DFT results

* Zn3Al2Se6 (R3): r²SCAN high-frequency dielectric constant 5.79, vibrational part of the static dielectric constant 3.00, refractive index (RI) 2.41, refractive index anisotropy (Δn) 0.029, below-gap reflectance 0.170, αel 38.7 Å³ per formula unit
* NaCaMoF6 (P-31c): r2SCAN+U EFG Vzz (Na) 0.53 ×10²¹ V/m², asymmetry parameter of the electric field gradient at Na 0.00, absolute value of the nuclear quadrupole coupling constant of sodium 1.34 MHz, highest Na NQR frequency 0.668 MHz, EFG Vzz (Ca) 3.27 ×10²¹ V/m², asymmetry parameter of the electric field gradient at Ca 0.00
* Ag2HfO5Si (Pm): r²SCAN theoretical density 7.04 g/cm^3, ΔE vs. competing phases 59 meV per atom, crystal binding energy relative to isolated atoms 5.73 eV/atom
* Ba7In2Pd2 (Cmmm): r²SCAN ħω_p (intraband, unscreened) 2.12 eV, unscreened plasma energy (minimum over polarisation directions) 1.80 eV, lowest volume plasmon energy Ep 8.30 eV, plasmonic figure of merit −ε′/ε″ at 633 nm 0.12, opaque-surface solar absorptance α_sol 52 %, light transmittance τv of a 10 nm layer 45 %
* Al4InP5 (R3m), at 3 GPa: PBEsol+D3 mean atomic volume 20.6 Å³ per atom
* Br6KMgPu (P-31c): r2SCAN+rVV10 site-resolved magnetic moment (Pu) 4.80 μB
* Cl7Mn2Tl3 (I4/mmm): r2SCAN+U+rVV10 largest magnetic moment from the spin density integrated over an atomic sphere 4.42 μB
* Ti4Ni4In2BiSb (I-4), -1% biaxial strain in the (001) plane: PBEsol mean atomic volume 16.9 Å³ per atom
* CaZn2GaAl (Imm2), (100) surface, 12.2 Å film: r²SCAN E_surf 1.14 J/m²
* Al2CdI8Zn (P1): HSE06+D3(BJ) mean atomic volume 36.1 Å³ per atom
* BP(100) [F-43m] deposited on Ca4Sb2O(001) [I4/mmm], coincidence cell 2: r2SCAN+rVV10 interfacial work of separation 1.61 J/m², shortest interatomic distance across the interface 2.26 Å, interfacial dipole 1.63 eV
* MnGa(110) [P4/mmm] deposited on Li3N(10-10) [P6/mmm]: r2SCAN+rVV10 shortest interatomic distance across the interface 2.14 Å, interfacial dipole 3.09 eV
* Ba3PtSe2 (Immm): r2SCAN+rVV10 average second-order on-site IFC of Ba atoms 64 N/m, average second-order on-site IFC of Pt atoms 39 N/m, average second-order on-site IFC of Se atoms 62 N/m
* Al3Ru4W (I4/mmm): PET-OMat-S (machine-learned potential) C44 114.1 GPa, Voigt-Reuss-Hill Poisson ratio ν_VRH 0.280, isotropic aggregate VP 6.216 km/s, transverse wave speed cT in a polycrystalline solid 3.436 km/s, elastic Debye temperature θD 473.5 K
* InSb2Se (Cm): r2SCAN+rVV10 partial DOS of In 5s states at EF per eV and In atom 0.18, partial DOS of In 5p states at EF per eV and In atom 0.13, partial DOS of Sb 5s states at EF per eV and Sb atom 0.029, partial DOS of Sb 5p states at EF per eV and Sb atom 0.19, partial DOS of Se 4p states at EF per eV and Se atom 0.17
* Ag2CdGeTe4 (I-42m): r2SCAN + SOC bandgap (r2SCAN, SOC included) 0.00 eV